With hybrid DFT (HSE06), we obtain for Se-site As in MgAl₂Se₄ (P4̄2m) (substituted fraction x = 1/16) a ΔE_sub of 2.0 eV.
Calculations on Ru₄Cu₃NiP₄ (P4̄3m) with r2SCAN+rVV10 (remark: doubtful) yield an electronic density of states near the Fermi level (within about 0.4 eV) of 0.394 states/eV per atom.
Calculations on SnAgGe (F-43m) with DFT (PBEsol) yield a frequency of the lowest Γ-point optical mode (negative values denote imaginary frequencies) of 95.51 cm⁻¹.
With DFT-LDA, we obtain for IrRh₂P₃I₅Cl (Cm) a heat of formation of -0.6 eV/atom.